HSE06 with spin–orbit coupling run on KSe₃ [C2], hole transport finished: Seebeck coefficient at 900 K (doping 1e+18 per cm³) = 614 μV/K, Seebeck coefficient at 900 K (doping 1e+19 per cm³) = 448 μV/K, Seebeck coefficient at 900 K (doping 1e+20 per cm³) = 258 μV/K, Seebeck coefficient at 900 K (doping 1e+21 per cm³) = 105 μV/K
PBEsol-1/2 run on MgCaBaTe₃ [Pnma] finished: excess of the least direct gap over the band gap in PBEsol-1/2 = 0.00 eV
r²SCAN with HSE06 band edges run on YGe/Si(111) finished: electron barrier = 0.39 eV, hole barrier = 0.73 eV
PBEsol+DMFT at 600 K with a fixed double counting run on dichromium nitride [P-31m], double counting: fixed, bands: pbesol, kelvin: 600 finished: magnetic ions' share of the states at the poorer edge of the gap by DMFT, taken as 0 if there is no gap or a wide band sets it = 0.00 %
DFT-r2SCAN run on HfZnIn2 [P4/mmm] finished: colour CIELAB (L*) = 81, colour CIELAB (a*) = -1, colour CIELAB (b*) = -2, colour CIELAB (C*) = 2
DFT-r2SCAN run on Ru₂GdGe₂(101) slab [I4/mmm], outermost layer half a plane of Gd, subsurface Ru finished: tensile surface stress averaged over directions = 0.4 N/m
DFT-r2SCAN run on norbergite (Mg₃SiO₄F₂) finished: rms displacement at 298 K (Mg, a) = 0.071 Å, rms displacement at 298 K (Mg, b) = 0.073 Å, rms displacement at 298 K (Mg, c) = 0.072 Å, rms displacement at 298 K (Si, a) = 0.064 Å, rms displacement at 298 K (Si, b) = 0.062 Å, rms displacement at 298 K (Si, c) = 0.054 Å
MS-PBEl run on InIr₂Y₂ [Immm], -1.5% (100) biaxial strain finished: volume = 21 Å³ per atom
r²SCAN+rVV10 shifted to the HSE06 gap run on TiSc₃Rb₃S₈ [R-3m] finished: refractive index at 589 nm (across c) = 3.05, refractive index at 589 nm (along c) = 2.41
DFT-HSE06 run on diamond cubic silicon [Fd-3m], defect pair of gold at a substitutional site and antimony at a substitutional site (remark: shallow levels aren't counted) finished: highest stable charge = 1 e, lowest stable charge = -1 e
r²SCAN+rVV10 run on AgLaRaTe₃ [Cmcm] finished: band centre from the valence band top (filled shells, Te 5s) = -10.26 eV, electrons per atom (filled shells, Te 5p) = 4.9, band centre from the valence band top (filled shells, Te 5p) = -1.81 eV
DFT-r2SCAN run on Rh₂Nb₅Ta₄ [C2/m] finished: unscreened plasma energy of free electrons = 4.26 eV, least unscreened plasma energy over polarisations = 3.54 eV, lowest plasmon = 21.35 eV, plasmonic quality −ε1/ε2 at 633 nm = 0.36, sunlight absorbed by an opaque piece = 32 %, daylight through a 10 nm film = 16 %